Simulation summary

Formula & Space group & Method & Result \\
\hline
Mo$_{2}$Rh$_{3}$Co$_{3}$ & Amm2 & DFT-PBEsol & volume of the unit cell 201.3 Å³; number of formula units Z 2 \\
LaYTl$_{2}$Te$_{3}$S & Pm & DFT-PBEsol & cell volume 263.4 Å³; number of formula units Z 1 \\
TeAsCl & P6$_{3}$mc & PET-OMat-S+D3(BJ) (machine-learned potential) & volume of the unit cell 158.3 Å³; number of formula units Z 2; volume per atom 26.39 Å³ \\
Sc$_{2}$Ni$_{2}$Sn & P4/mbm & DFT-r2SCAN & unit cell volume 169.1 Å³; number of formula units Z 2 \\
Hg$_{2}$GeSe$_{4}$ & I$\bar{4}$ & r2SCAN+rVV10 & conventional cell volume 369.6 Å³; number of atoms in the cell 14 \\
Zn$_{2}$GeSiSb$_{4}$ & I$\bar{4}$2m & DFT-PBEsol & unit cell volume (16 atoms) 441.1 Å³ \\
SrBrI & C2/m & r2SCAN+rVV10 & cell volume 495.3 Å³; number of formula units Z 4 \\
HfTiB$_{4}$ & Immm & optB86b-vdW & unit cell volume 111.1 Å³; number of formula units Z 2 \\
Li$_{4}$BaTe$_{3}$ & P4/mmm & DFT-PBEsol & unit-cell volume 204.0 Å³; number of atoms in the cell 8 \\
Fe2As & P21/c & DFT-r2SCAN & cell volume (Z = 4) 166.4 Å³ \\
SrAgP & P6$_{3}$/mmc & PBEsol+D3(BJ) & volume of the conventional unit cell 128.5 Å³; number of atoms in the cell 6 \\
ScW & Fd$\bar{3}$m & DFT-r2SCAN & volume of the unit cell 290.7 Å³; number of formula units Z 8 \\
Ta2NbGe6 & C222 & DFT-PBEsol & unit-cell volume (Z = 2) 285.2 Å³ \\
InGa$_{2}$N$_{3}$ & P6$_{1}$ & DFT-r2SCAN & volume of the unit cell (Z = 6) 455.8 Å³; volume per atom 12.66 Å³ \\
germanium monotelluride & Cmcm & SCAN+rVV10 & volume of the unit cell 242.6 Å³; number of formula units Z 4; volume per atom 30.33 Å³ \\
Sr$_{2}$InPbP & P2$_{1}$/m & r2SCAN+rVV10 & unit cell volume (10 atoms) 325.7 Å³ \\
BiNbO$_{5}$ & P2$_{1}$/c & r2SCAN+rVV10 & unit cell volume (Z = 4) 352.0 Å³ \\
Y$_{2}$Si$_{3}$N$_{4}$O$_{3}$ & P$\bar{4}$2$_{1}$m & DFT-PBE & volume of the unit cell 288.3 Å³; number of formula units Z 2; volume per atom 12.01 Å³ \\
CsRbK$_{2}$Se$_{2}$ & P4mm & DFT (LDA) & volume of the conventional unit cell 207.9 Å³; number of formula units Z 1 \\
Sc$_{2}$Co & I4/mcm & PET-OMATPES (a learned potential that was trained on r2SCAN), at its own relaxed structure and not DFT's & cell volume V 220.0 Å³; number of atoms in the cell 12 \\
Ba3Si2P4 & C2/c & r2SCAN+rVV10 & volume of the unit cell (Z = 4) 957.2 Å³ \\
NiAs-type manganese monoantimonide & - & r2SCAN+rVV10 & cell volume V 84.72 Å³; number of atoms in the cell 4 \\
HfNb7Mo4 & P-3m1 & DFT-PBEsol & cell volume (12 atoms) 202.6 Å³; volume per atom 16.88 Å³ \\
I2Br & P1 & r2SCAN+D3(BJ) & cell volume 251.3 Å³; number of formula units Z 2; volume per atom 41.89 Å³ \\
K2TaNbO6 & R3m & PW91 & volume of the conventional unit cell (hexagonal axes) 395.5 Å³; number of formula units Z 3 \\
ScTiAl$_{4}$ & F$\bar{4}$3m & DFT-r2SCAN & volume of the unit cell 405.2 Å³; number of atoms in the cell 24 \\
cesium lead iodide dibromide & Pmn2$_{1}$ & PET-MAD-S 1.6 (machine-learned potential) & unit-cell volume (Z = 4) 824.7 Å³ \\
Cs$_{4}$Au$_{2}$(CN)Cl & Cm & r2SCAN+rVV10 & volume of the unit cell 578.3 Å³; number of formula units Z 2; volume per atom 32.13 Å³ \\
Ag2HgSnTe4 & I-42m & DFT-r2SCAN & unit cell volume (16 atoms) 544.0 Å³ \\
Cs$_{2}$SiTe$_{3}$ & C2/m & DFT-PBE & cell volume 1196 Å³; number of atoms in the cell 24 \\
TaWPd$_{2}$ & P4mm & PET-MAD-S 1.6 (machine-learned potential) & conventional cell volume 63.52 Å³; number of atoms in the cell 4 \\
ZrTaSnS$_{6}$ & P3m1 & r2SCAN+D3(BJ) & volume of the conventional unit cell 194.5 Å³; number of formula units Z 1 \\